| compound | symmetry | case | theory | remark | result |
|---|---|---|---|---|---|
| Fe2Sb3 | R-3c | -0.75% biaxial strain in the (0001) plane | PBEsol+DMFT | - | electronic heat capacity coefficient γ 17.550 mJ/(mol K²) |
| TaNi2Si2 | Fmmm | - | PBEsol+DMFT | - | electronic heat capacity coefficient γ 4.945 mJ/(mol K²) |
| Y3Pt2Ga7 | Cmmm | - | r2SCAN | - | energy above hull 32 meV/atom; cohesive energy 4.48 eV/atom; states at Fermi level 0.36 per eV per atom; unenhanced Sommerfeld coefficient 10.2 mJ/(mol K²); density 8.18 g/cm³; formation energy with spin-orbit coupling -0.845 eV/atom |
| L21 HfRu$_2$Sn | - | - | PET-OMAD-S (machine-learned potential) | - | lowest optical phonon at the zone centre (negative if imaginary) 161.2 cm⁻¹; mean linear thermal expansion coefficient at 300 K 7.032 10⁻⁶/K; mean Grüneisen parameter at 300 K 1.788; heat capacity at constant pressure at 300 K 95.16 J/(mol K); entropy at 298.15 K 126.44 J/(mol K) |
| cubic RuPt$_7$ | Fm$\bar{3}$m | - | PBEsol+DMFT | - | electronic heat capacity coefficient γ 37.512 mJ/(mol K²) |
| tetragonal VAgAu$_6$ | P4/mmm | - | r2SCAN | - | energy above hull 54 meV/atom; cohesive energy 3.55 eV/atom; states at Fermi level 0.64 per eV per atom; unenhanced Sommerfeld coefficient 12.00 mJ/(mol K²); density 16.12 g/cm³; formation energy with spin-orbit coupling -0.052 eV/atom |
| tetragonal LaFeSi | P4/nmm | - | PBEsol+DMFT | - | electronic heat capacity coefficient γ 9.306 mJ/(mol K²) |
| tetragonal Sc$_2$AgAu$_2$ | P4/mbm | - | r2SCAN | - | energy above hull 47 meV/atom; cohesive energy 4.22 eV/atom; states at Fermi level 0.57 per eV per atom; unenhanced Sommerfeld coefficient 6.70 mJ/(mol K²); density 9.97 g/cm³; formation energy with spin-orbit coupling -0.704 eV/atom |
| tetragonal CaSc$_4$In$_5$ | P4/mmm | - | r2SCAN | - | energy above hull 45 meV/atom; cohesive energy 3.54 eV/atom; states at Fermi level 0.58 per eV per atom; unenhanced Sommerfeld coefficient 13.7 mJ/(mol K²); density 5.63 g/cm³ |
| tetragonal K$_3$Ta(O$_2$)$_4$ | I$\bar{4}$2m | - | r2SCAN | - | isochoric heat capacity (50 K) 67 J/(mol K); isochoric heat capacity (100 K) 132 J/(mol K); isochoric heat capacity (200 K) 202 J/(mol K); isochoric heat capacity (298 K) 238 J/(mol K); isochoric heat capacity (600 K) 278 J/(mol K); isochoric heat capacity (1000 K) 292 J/(mol K) |
| trigonal Y$_3$Se$_2$ | P$\bar{3}$m1 | - | r²SCAN+rVV10 | - | energy above hull 39 meV/atom; cohesive energy 5.29 eV/atom; states at Fermi level 0.60 per eV per atom; unenhanced Sommerfeld coefficient 7.05 mJ/(mol K²); density 5.38 g/cm³ |
| tetragonal Zn$_2$SiSe$_4$ | I$\bar{4}$2m | - | r2SCAN | - | isochoric heat capacity (50 K) 56.0 J/(mol K); isochoric heat capacity (100 K) 107.1 J/(mol K); isochoric heat capacity (200 K) 147.7 J/(mol K); isochoric heat capacity (298 K) 161.0 J/(mol K); isochoric heat capacity (600 K) 170.8 J/(mol K); isochoric heat capacity (1000 K) 172.9 J/(mol K) |
| monoclinic Zr(C$_2$O$_4$)(OH)$_2$ | C2/c | - | r2SCAN | - | isochoric heat capacity (50 K) 21 J/(mol K); isochoric heat capacity (100 K) 57 J/(mol K); isochoric heat capacity (200 K) 114 J/(mol K); isochoric heat capacity (298 K) 152 J/(mol K); isochoric heat capacity (600 K) 210 J/(mol K); isochoric heat capacity (1000 K) 239 J/(mol K) |
| Sc3Ni2Ag3 | P-62m | - | PBEsol+DMFT | - | electronic heat capacity coefficient γ 17.008 mJ/(mol K²) |
| monoclinic MnIBr$_2$ | Cm | - | r²SCAN+U+rVV10 | - | energy above hull 184 meV/atom; states at Fermi level 0.55 per eV per atom; unenhanced Sommerfeld coefficient 5.24 mJ/(mol K²); density 4.71 g/cm³; formation energy with spin-orbit coupling -0.764 eV/atom |
| tetragonal Rh$_2$MnAl | P4/mmm | - | r2SCAN | - | energy above hull 15 meV/atom; cohesive energy 5.26 eV/atom; states at Fermi level 0.43 per eV per atom; unenhanced Sommerfeld coefficient 4.08 mJ/(mol K²); density 8.77 g/cm³ |
| hexagonal Mo$_2$Mn$_3$Fe | P6$_3$/mmc | - | r2SCAN | - | energy above hull 144 meV/atom; cohesive energy 4.12 eV/atom; states at Fermi level 0.75 per eV per atom; unenhanced Sommerfeld coefficient 10.62 mJ/(mol K²); density 8.86 g/cm³ |
| cubic Cr$_3$Si | Pm$\bar{3}$n | -2.4% equibiaxial strain in (001) | PBEsol+DMFT | - | electronic heat capacity coefficient γ 7.300 mJ/(mol K²) |
| tetragonal CaZn$_3$Al$_4$ | P4/mmm | - | r2SCAN | - | energy above hull 20 meV/atom; cohesive energy 2.81 eV/atom; states at Fermi level 0.27 per eV per atom; unenhanced Sommerfeld coefficient 5.12 mJ/(mol K²); density 3.88 g/cm³ |
| orthorhombic HfZr$_2$N$_3$ | Immm | - | r2SCAN | - | energy above hull 40 meV/atom; cohesive energy 7.28 eV/atom; states at Fermi level 0.31 per eV per atom; unenhanced Sommerfeld coefficient 4.44 mJ/(mol K²); density 9.37 g/cm³; formation energy with spin-orbit coupling -1.922 eV/atom |
| cubic PdPtIn$_2$ | Fm$\bar{3}$m | - | r2SCAN | - | energy above hull 60 meV/atom; cohesive energy 4.19 eV/atom; states at Fermi level 0.31 per eV per atom; unenhanced Sommerfeld coefficient 2.92 mJ/(mol K²); density 12.56 g/cm³; formation energy with spin-orbit coupling -0.523 eV/atom |
| Li2NiBr5 | Cm | -1.6% biaxial strain in the (010) plane | PBEsol+DMFT | - | electronic heat capacity coefficient γ 5.208 mJ/(mol K²) |
| amorphous Hf62La38 oxynitride with 47% N | - | - | r²SCAN+rVV10 | a learned potential made the glass | vibrational entropy at 300 K 2.85 k_B per atom; zero-point energy 59.9 meV/atom |
| CuPt-ordered InGaP2 | R3m | - | r2SCAN | - | vibrational entropy (50 K) 12.8 J/(mol K); vibrational entropy (100 K) 37.6 J/(mol K); vibrational entropy (200 K) 82.0 J/(mol K); vibrational entropy (298 K) 115.6 J/(mol K); vibrational entropy (600 K) 181.2 J/(mol K); vibrational entropy (1000 K) 231.2 J/(mol K) |